First-principles data

Ga<sub>3</sub>Mg<sub>6</sub>Si<sub>2</sub>Ge [C2], -2.4% biaxial strain in the (001) plane; DFT-LDA; DOS within ~0.4 eV of E<sub>F</sub>: 0.211 states/eV per atom
Sc<sub>9</sub>Mg<sub>3</sub>O<sub>2</sub> [P-3m1], Mg-site Cd (Cd<sub>Mg</sub>) (site 2 of 2), 1 in 6; HSE06 hybrid DFT; DOS within ~0.4 eV of E<sub>F</sub>: 0.651 states/eV per atom
HfTaSi2O7 [C2]; PBEsol+SOC; DOS within ~0.4 eV of E<sub>F</sub>: 0.258 states/eV per atom
VTi<sub>3</sub>Zr<sub>2</sub>O<sub>2</sub> [Imm2]; r2SCAN meta-GGA; DOS within ~0.4 eV of E<sub>F</sub>: 0.636 states/eV per atom; VRH shear modulus G: 91.74 GPa; Hill-averaged Young's modulus: 231.2 GPa; highest phonon frequency at q = 0 for the cell used in the calculation: 526.9 cm^-1; mixing enthalpy with respect to Cmmm ZrTi<sub>2</sub>O and Cmmm ZrV<sub>2</sub>O: 3.918 meV per atom; ν<sub>VRH</sub>: 0.260
hexagonal close-packed ruthenium; HSEsol; DOS within ~0.4 eV of E<sub>F</sub>: 0.620 states/eV per atom
GaPdCoSr [P2<sub>1</sub>/m], 2 + 2 superlattice; DFT (PBEsol); DOS within ~0.4 eV of E<sub>F</sub>: 0.705 states/eV per atom; spin polarisation in the vicinity of the Fermi level: -41.76 %; largest local magnetic moment (spin contribution): 1.100 μB
Y4RuIr2 [R-3m]; OFR2; DOS within ~0.4 eV of E<sub>F</sub>: 0.548 states/eV per atom
FeHfS<sub>2</sub> [P-31m]; AM05+SOC (remark: not the ground state); DOS within ~0.4 eV of E<sub>F</sub>: 0.791 states/eV per atom; largest local magnetic moment (spin contribution): 2.757 μB; maximum absolute local orbital moment: 0.112 μB
Ag<sub>3</sub>Pt [P-6m2], Ag-site Mg (Mg<sub>Ag</sub>) (next to 12 Ag), 16.7% Mg; r2SCAN meta-GGA; DOS within ~0.4 eV of E<sub>F</sub>: 0.340 states/eV per atom
V<sub>5</sub>Nb [P2/m]; HSE06 hybrid DFT; DOS within ~0.4 eV of E<sub>F</sub>: 1.140 states/eV per atom
RaIrPtSe5O [P1]; DFT (PBEsol); DOS within ~0.4 eV of E<sub>F</sub>: 0.610 states/eV per atom
SrAu3Ag2 [P6/mmm], Li substituting for Au, 1 in 18; r2SCAN+D4+SOC; DOS within ~0.4 eV of E<sub>F</sub>: 0.354 states/eV per atom